Simulation summary

## monoclinic Lu(OH)₂Cl in P2₁/m
r2SCAN+rVV10 results
elastic stiffness C44: 29.7 GPa
elastic stiffness C55: 23.0 GPa
elastic stiffness C66: 57.3 GPa
elastic stiffness C15: -16.4 GPa
elastic stiffness C25: 9.3 GPa
elastic stiffness C35: -3.7 GPa

## BiAlIrO6 in P-31c
DFT (r2SCAN) results
elastic stiffness C11: 280 GPa
elastic stiffness C12: 115 GPa
elastic stiffness C13: 91.2 GPa
elastic stiffness C33: 159 GPa
elastic stiffness C44: 80.2 GPa
elastic stiffness C15: 23.3 GPa

## rhombohedral Ca₂Pd₃Al in R-3m
DFT (r2SCAN) results
elastic stiffness C11: 160 GPa
elastic stiffness C12: 54.0 GPa
elastic stiffness C13: 60.6 GPa
elastic stiffness C33: 170 GPa
elastic stiffness C44: 23.3 GPa
elastic stiffness C14: 6.2 GPa

## Y3ZnAl3 in C2/m
DFT (r2SCAN) results
elastic stiffness C44: 67.3 GPa
elastic stiffness C55: 40.1 GPa
elastic stiffness C66: 48.1 GPa
elastic stiffness C15: 3.4 GPa
elastic stiffness C25: -1.1 GPa
elastic stiffness C35: 2.4 GPa

## Er2AlSi2 in Immm
DFT (r2SCAN) results
elastic stiffness C44: 68.7 GPa
elastic stiffness C55: 91.7 GPa
elastic stiffness C66: 66.4 GPa

## orthorhombic NbVB₃ in Cmcm
DFT (r2SCAN) results
elastic stiffness C11: 502 GPa
elastic stiffness C12: 168 GPa
elastic stiffness C13: 159 GPa
elastic stiffness C22: 620 GPa
elastic stiffness C23: 113 GPa
elastic stiffness C33: 633 GPa

## orthorhombic SrRh₂O₄ in Pmmn
DFT (r2SCAN) results
elastic stiffness C11: 240 GPa
elastic stiffness C12: 76.3 GPa
elastic stiffness C13: 108 GPa
elastic stiffness C22: 210 GPa
elastic stiffness C23: 82.2 GPa
elastic stiffness C33: 248 GPa

## triclinic C₁₈H₁₈Cl₂F₄N₂Pd in P-1
r2SCAN+rVV10 results
elastic stiffness C44: 7.2 GPa
elastic stiffness C55: 7.4 GPa
elastic stiffness C66: 2.9 GPa
elastic stiffness C14: 0.4 GPa
elastic stiffness C15: 2.2 GPa
elastic stiffness C16: -2.2 GPa

## triclinic copper(II) hexafluorotitanate in P-1
DFT (r2SCAN) results
elastic stiffness C44: 34.8 GPa
elastic stiffness C55: 35.8 GPa
elastic stiffness C66: 26.9 GPa
elastic stiffness C14: 17.1 GPa
elastic stiffness C15: -1.8 GPa
elastic stiffness C16: 4.4 GPa

## monoclinic BaGaN in C2/m
DFT (r2SCAN) results
elastic stiffness C46: -3.7 GPa

## Sr2In2Ga in C2/m
DFT (r2SCAN) results
elastic stiffness C11: 66.0 GPa
elastic stiffness C12: 24.0 GPa
elastic stiffness C13: 14.7 GPa
elastic stiffness C22: 62.4 GPa
elastic stiffness C23: 29.5 GPa
elastic stiffness C33: 67.2 GPa

## orthorhombic Zr₃PdS in Cmcm
DFT (r2SCAN) results
elastic stiffness C11: 190 GPa
elastic stiffness C12: 117 GPa
elastic stiffness C13: 94.8 GPa
elastic stiffness C22: 173 GPa
elastic stiffness C23: 97.1 GPa
elastic stiffness C33: 241 GPa